Calculated properties

With DFT-r2SCAN, we obtain for Hf6CoGe2 (P-62m) an E_form of -0.5 eV/atom.